orthorhombic Fe2La2S5 (space group Cmc21) | r2SCAN shifted to the HSE06 gap | computed absorption edge offset above Eg: 0.15 eV | threshold energy for direct absorption of 10 per micrometer: 2.01 eV | limiting efficiency of a 0.5-micrometre-thick solar cell based on the direct absorption spectrum: 20.8 %
orthorhombic BaFe2GdO5 (space group Pmma) | r2SCAN+U shifted to the HSE06 gap | computed absorption edge offset above Eg: 0.46 eV | threshold energy for direct absorption of 10 per micrometer: 3.28 eV | 589 nm absorption coefficient due to k-conserving transitions: 0.15 per μm | limiting efficiency of a 0.5-micrometre-thick solar cell based on the direct absorption spectrum: 7.9 %
double perovskite CaO6OsSr2 | r2SCAN shifted to the HSE06 gap | computed absorption edge offset above Eg: 0.00 eV | threshold energy for direct absorption of 10 per micrometer: 1.35 eV | limiting efficiency of a 0.5-micrometre-thick solar cell based on the direct absorption spectrum: 31.2 %
monoclinic AgGa5Te8 (space group C2) | r2SCAN+rVV10 shifted to the HSE06 gap | computed absorption edge offset above Eg: 0.82 eV | threshold energy for direct absorption of 10 per micrometer: 2.10 eV | 589 nm absorption coefficient due to k-conserving transitions: 10 per μm | limiting efficiency of a 0.5-micrometre-thick solar cell based on the direct absorption spectrum: 15.2 %
triclinic Mn4O12P3 (space group P-1) | r2SCAN+U shifted to the HSE06 gap | computed absorption edge offset above Eg: 0.01 eV | threshold energy for direct absorption of 10 per micrometer: 2.05 eV | 589 nm absorption coefficient due to k-conserving transitions: 14 per μm | limiting efficiency of a 0.5-micrometre-thick solar cell based on the direct absorption spectrum: 20.0 %
monoclinic Al2GaTe3 (space group C2/m) | r2SCAN+rVV10 shifted to the HSE06 gap | computed absorption edge offset above Eg: 0.27 eV | threshold energy for direct absorption of 10 per micrometer: 2.95 eV | 589 nm absorption coefficient due to k-conserving transitions: 0.62 per μm | limiting efficiency of a 0.5-micrometre-thick solar cell based on the direct absorption spectrum: 17.3 %
rhombohedral BrPt (space group R-3m) | r2SCAN+rVV10 shifted to the HSE06 gap | computed absorption edge offset above Eg: 0.31 eV | threshold energy for direct absorption of 10 per micrometer: 1.71 eV | 589 nm absorption coefficient due to k-conserving transitions: 49 per μm | limiting efficiency of a 0.5-micrometre-thick solar cell based on the direct absorption spectrum: 23.6 %
tetragonal Au3K5O2Rb2 (space group I4/mmm) | r2SCAN shifted to the HSE06 gap | computed absorption edge offset above Eg: 0.07 eV | threshold energy for direct absorption of 10 per micrometer: 2.45 eV | 589 nm absorption coefficient due to k-conserving transitions: 6.5 per μm | limiting efficiency of a 0.5-micrometre-thick solar cell based on the direct absorption spectrum: 27.8 %
marcasite-type NiSe2 (space group Pnnm) | r2SCAN shifted to the HSE06 gap | computed absorption edge offset above Eg: 0.23 eV | threshold energy for direct absorption of 10 per micrometer: 1.87 eV | 589 nm absorption coefficient due to k-conserving transitions: 27 per μm | limiting efficiency of a 0.5-micrometre-thick solar cell based on the direct absorption spectrum: 23.5 %
monoclinic K2NaSe4U (space group P2/m) | r2SCAN+rVV10 shifted to the HSE06 gap | computed absorption edge offset above Eg: 0.19 eV | threshold energy for direct absorption of 10 per micrometer: 2.59 eV | 589 nm absorption coefficient due to k-conserving transitions: 3.3 per μm | limiting efficiency of a 0.5-micrometre-thick solar cell based on the direct absorption spectrum: 20.1 %
Cu2ZnHfS4 (space group I-42m) | r2SCAN shifted to the HSE06 gap | computed absorption edge offset above Eg: 0.37 eV | threshold energy for direct absorption of 10 per micrometer: 3.22 eV | 589 nm absorption coefficient due to k-conserving transitions: 0.00 per μm | limiting efficiency of a 0.5-micrometre-thick solar cell based on the direct absorption spectrum: 8.8 %
triclinic Pt2S6V (space group P-1) | r2SCAN+rVV10 shifted to the HSE06 gap | computed absorption edge offset above Eg: 0.07 eV | 589 nm absorption coefficient due to k-conserving transitions: 12 per μm | limiting efficiency of a 0.5-micrometre-thick solar cell based on the direct absorption spectrum: 28.4 %